At the r²SCAN+rVV10 level, Ba1 Bi1 Cu1 (space group No. 194) shows an E_f of -0.68 eV/atom.
At the r²SCAN+rVV10 level, CsS(011) [Immm] on top of MoTe2(0001) [P63/mmc] shows a W_sep of 0.247 J/m2, a minimum interfacial distance of 3.79 Å and an interface dipole potential of -1.41 eV.
At the r²SCAN level, Se1 Zn1 (space group No. 136) shows a stiffness matrix element C11 of 59.4 GPa, a stiffness matrix element C12 of 58.3 GPa, a stiffness matrix element C13 of 44.5 GPa, a stiffness matrix element C33 of 116 GPa, a stiffness matrix element C44 of 22.9 GPa and a stiffness matrix element C66 of 20.2 GPa.
According to r²SCAN, Mg1 N1 Sc2 Ti1 (space group No. 123) has an E_f of -0.83 eV/atom.
At the r²SCAN level, K2 O6 Pu1 Tl3 (space group No. 12) shows a me* along b of 2.6 m_0, a conduction-band effective mass at 5° from the a axis of 4.5 m_0 and an electron mass 5° off the ab-plane normal of 6.1 m_0.
According to MS-PBEl, Ag1 Cu3 (space group No. 194) has an E_f of 0.09 eV/atom.
According to r²SCAN+rVV10, Sn5 Sr1 Te6 (space group No. 12) has an electron band mass of 0.19 m_0.
According to r²SCAN, Ga2 Pt1 Sc8 (space group No. 12) (remark: metallic, and in good metals electrons carry most of the heat) has a K/μ of 2.15, a longitudinal wave velocity of 4.92 km s⁻¹, a transverse acoustic velocity of 2.64 km s⁻¹, a Debye-averaged speed of sound of 2.95 km s⁻¹, a Debye temperature (ΘD) of 315 K and an amorphous limit of the lattice thermal conductivity of 0.73 W/mK.
At the r²SCAN level, Er1 Ga1 Pt1 (space group No. 62) shows an ε″ (interband, 0.5 eV) of 68, an ε″ (interband, 0.75 eV) of 55, an ε″ (interband, 1 eV) of 39, an ε″ (interband, 1.25 eV) of 23, an ε″ (interband, 1.5 eV) of 17 and an ε″ (interband, 2 eV) of 12.
At the r²SCAN+rVV10 level, 1T-TiSe2 shows a bulk modulus B of 37 GPa.
According to HSE, Li5AgSe4 (space group C2/m) (remark: doubtful) has a calculated VBM–CBM gap of 0.21 eV.
According to r²SCAN+SOC, electrons in Ag2HgGeSe2S2 (space group Fmm2) (remark: The undoped crystal's own electrons and holes change the coefficient by 10 μV/K or more up to 10¹⁸ per cm³ at 600 K and up to 10¹⁹ at 900 K, and the second set's often at heavier doping and lower temperature too. Those values hang on the gap, and on giving electrons and holes the same relaxation time. r2SCAN usually makes a gap too narrow. HSE06 gives these bands a gap of 0.82 eV) has a maximum power factor per unit relaxation time (PF/τ) for Seebeck magnitudes ≥ 100 μV/K at 600 K of 2.7 ×10¹⁰ W/(m K² s) and a maximum power factor per unit relaxation time (PF/τ) for Seebeck magnitudes ≥ 100 μV/K at 900 K of 5.8 ×10¹⁰ W/(m K² s).
According to r²SCAN+rVV10, F7 Ge1 Sc1 (space group No. 4) has a net spin moment of 0.00 μ_B/atom.
According to r²SCAN+U, ZnNi4O5 (space group C2/m) has an E above hull of 25 meV per atom and a density of 6.81 g/cm³.
At the r²SCAN+rVV10 level, C1 Te2 Y6 (space group No. 14) shows a N(EF) with SOC of 0.74 per eV per atom.
At the r²SCAN+U level, Cr3 O8 Te1 (space group No. 186) shows a net spin moment of 0.67 μ_B/atom.
According to HSE06+SOC, Bi1 Ca1 Se4 Y1 (space group No. 10) has an intrinsic thermopower at 900 K of -222 μV K⁻¹.
At the r²SCAN level, matteuccite (NaHSO4·H2O) shows a phonon contribution to the Helmholtz free energy (T = 50 K) of 154 meV per atom, a phonon contribution to the Helmholtz free energy (T = 100 K) of 152 meV per atom, a phonon contribution to the Helmholtz free energy (T = 200 K) of 143 meV per atom, a phonon contribution to the Helmholtz free energy (T = 298 K) of 129 meV per atom, a phonon contribution to the Helmholtz free energy (T = 600 K) of 58 meV per atom and a phonon contribution to the Helmholtz free energy (T = 1000 K) of -80 meV per atom.
At the r²SCAN shifted to the HSE06 gap level, Bi2 Mn1 Na3 S6 (space group No. 12) shows a calculated absorption onset energy minus bandgap of 0.12 eV, a direct absorption onset at α = 10 μm⁻¹ of 1.99 eV, a direct-transition absorption coefficient α(589 nm) of 9.4 per μm and an ideal PCE at 0.5 μm absorber thickness (direct transitions only) of 12.3 %.
At the r²SCAN level, CsInO2 (space group Pna21) shows an energy offset between the first and second valence bands of 0.00 eV.
At the DD-r²SCANH level, neutral interstitial vanadium in Nb1 O10 Ta2 V1 (space group No. 38) (supercell of 28 atoms) shows a calculated widest gap in the density of states around EF of 3.701 eV, a calculated ε(lowest unoccupied) − ε(highest occupied) of 3.701 eV, a total magnetic moment per cell of 5 μ_B and a largest on-site spin moment of 1.586 μ_B.
At the r²SCAN level, YAgCr2O8 (space group I-4) shows a largest longitudinal component of the piezoelectric stress tensor in any direction of 0.07 C/m², a longitudinal piezoelectric d constant maximised over direction of 0.7 pC/N, a highest piezoelectric d constant for shear deformation of 3.2 pC/N, an abs(dh) of 0.0 pC/N, a maximum longitudinal piezoelectric voltage coefficient g33* of 5.2 mV m/N and a max. coupling kt² of 0.0 %.
At the r²SCAN+rVV10 level, K(110) on Pb-ended PbTiO3(100) (tetragonal perovskite structure) shows a vertical distance across the interface of 2.48 Å.
According to r²SCAN, In4 Li1 Y5 (space group No. 123) has a V/N of 26.2 Å^3/atom.
According to r²SCAN shifted to the HSE06 gap, Mo1 O7 Se1 Zn2 (space group No. 4) has a direct absorption onset at α = 1 μm⁻¹ of 5.36 eV, a calculated absorption onset energy minus bandgap of 0.06 eV, a direct absorption onset at α = 10 μm⁻¹ of 5.47 eV, a direct-transition absorption coefficient α(589 nm) of 0.00 per μm and an ideal PCE at 0.5 μm absorber thickness (direct transitions only) of 0.0 %.
At the r²SCAN+D3(BJ) level, ordered TaMo0.5W0.5S4 (space group No. 1) shows a mean Mo–neighbor distance (6 nearest neighbors) of 2.423 Å.
At the r²SCAN+rVV10 level, Na(110) [Im-3m] on top of AgInSe2(110) [I-42d] (remark: this method failed a lab check: work of separation) shows a W_sep of 1.20 J/m2.
According to r²SCAN+SOC, rock-salt CdS (space group Fm-3m) (remark: The undoped crystal's own electrons and holes change the coefficient by 10 μV/K or more up to 10¹⁸ per cm³ at 600 K and up to 10¹⁹ at 900 K, and the second set's often at heavier doping and lower temperature too. Those values, of which some even have their sign reversed, hang on the gap, and on giving electrons and holes the same relaxation time. r2SCAN usually makes a gap too narrow. HSE06 gives these bands a gap of 1.23 eV) has an intrinsic thermopower at 600 K of -162 μV K⁻¹ and an intrinsic thermopower at 900 K of -96 μV K⁻¹.
According to r²SCAN, Ba1 O6 (space group No. 15) (+2.4% [001]/[010] shear strain) has an average distance from each atom to its closest neighbor of 1.517 Å, a shortest center-to-vertex distance in the Ba coordination polyhedron of 2.745 Å and a longest Ba bond length in the first coordination shell of 2.973 Å.
At the r²SCAN+SOC level, Cr2 S3 (space group No. 167) shows a spin magnetisation of 0.82 T.
At the HSE level, RbK3Cu2P2 (space group Pm) shows a calculated VBM–CBM gap of 1.86 eV.
At the LAK level, 2H-WTe2 (pressure: 1 GPa) shows a calculated minimum direct band gap of 1.143 eV.